Simulation summary

[r2SCAN] Mn2Hf3S8 in C2/m: splitting between the top valence band and the next same-spin band = 0.50 eV
[r2SCAN+U] BaSmFe2O5 in P4/mmm: splitting between the top valence band and the next same-spin band = 1.52 eV